DFT results

PbMnTe2 (space group C2/m) | MACE-MPA-0 (machine-learned potential) | unit cell volume (8 atoms) 238.1 Å³
MoNi2Al (space group #123) | DFT-PBEsol | cell volume (4 atoms) 48.67 Å³ | volume per atom 12.17 Å³
InAlB2P4 (space group P3m1) | SCAN+rVV10 | unit-cell volume 134.4 Å³ | number of formula units Z 1
B2 MgAg (space group Pm-3m) | EAM (force field) | cell volume V (Z = 1) 39.34 Å³
Li2AgAl3O6 (space group #12) | PW91 | volume of the unit cell (Z = 2) 229.9 Å³ | volume per atom 9.578 Å³
thortveitite-type manganese(II) pyrovanadate | DFT-HSE06 | cell volume V (Z = 2) 283.1 Å³
C2N4O4Se3 (space group #15) | rVV10 | cell volume V (Z = 4) 824.9 Å³
SiSn (space group #8) | DFT-PBEsol | volume of the unit cell 319.0 Å³ | number of formula units Z 6
Li2AgSn2 (space group #141) | DFT-r2SCAN | unit cell volume (Z = 4) 420.6 Å³
cadmium gallium oxide (space group #160) | SevenNet-0 (machine-learned potential) | conventional cell volume (hexagonal axes, 168 atoms) 2014 Å³
HfWO5 (space group #107) | DFT-PBE | unit cell volume (14 atoms) 274.1 Å³ | volume per atom 19.58 Å³
ZrRhCo4 (space group F-43m) | DFT-r2SCAN | volume of the conventional unit cell (Z = 4) 309.9 Å³
RbLuMnSe3 (space group Cmcm) | r2SCAN+rVV10 | unit cell volume (24 atoms) 663.1 Å³
ZrRhP (space group #62) | DFT-PBEsol | conventional cell volume (12 atoms) 179.4 Å³
Li2NiO3 (space group #12) | r2SCAN+U | unit cell volume (Z = 4) 188.9 Å³
SrAu2MgGe (space group #44) | DFT-HSE06 | unit cell volume 225.5 Å³ | number of formula units Z 2 | volume per atom 22.55 Å³
DyAsO4 (space group I41/amd) | DFT-r2SCAN | unit cell volume 313.2 Å³ | number of atoms in the cell 24
MnGaSbS (space group #160) | DFT-HSE06 (remark: not the ground state) | conventional cell volume (hexagonal axes, 12 atoms) 312.8 Å³
Zr2ZnN (space group #63) | DFT-r2SCAN | volume of the conventional unit cell 249.7 Å³ | number of formula units Z 4
Al3B5Ge (space group #38) | DFT-PBE | unit cell volume 189.4 Å³ | number of atoms in the cell 18
silver(I) orthoborate (space group #167) | DFT-r2SCAN | cell volume (hexagonal axes, 84 atoms) 1145 Å³
Ca2TaTe4 (space group #10) | DFT-r2SCAN | unit-cell volume (56 atoms) 1774 Å³ | volume per atom 31.68 Å³
hexagonal GST-124 | PET-MAD-S 1.6 (machine-learned potential) | conventional cell volume (hexagonal axes, Z = 3) 628.2 Å³
DyMnZn4 (space group #51) | DFT-PBE | cell volume V 211.3 Å³ | number of formula units Z 2
GdYPt2Bi2 (space group #160) | DFT-PBEsol | volume of the unit cell (hexagonal axes) 444.5 Å³ | number of atoms in the cell 18
ScCuGa2 (space group #63) | DFT-r2SCAN | unit cell volume 253.8 Å³ | number of atoms in the cell 16 | volume per atom 15.86 Å³
Nb2CS2 (space group #156) | HSE06+D3 | conventional cell volume (5 atoms) 73.80 Å³
SrCuTeO6 (space group #162) | BEEF-vdW | unit cell volume (18 atoms) 267.6 Å³ | volume per atom 14.87 Å³
LaRuNAs (space group P4/nmm) | PET-OMat-S (machine-learned potential) | unit cell volume 140.1 Å³ | number of atoms in the cell 8 | volume per atom 17.52 Å³
RuFe2Pt (space group #123) | PET-OMat-S (machine-learned potential) | unit cell volume 52.69 Å³ | number of formula units Z 1 | volume per atom 13.17 Å³
K2TlPO4 (space group #44) | r2SCAN+D3(BJ)-ATM | unit cell volume (16 atoms) 270.7 Å³
alpha-niobium(IV) oxide (space group #88) | MACE-MPA-0 (machine-learned potential) | volume of the conventional unit cell 1175 Å³ | number of formula units Z 32 | volume per atom 12.23 Å³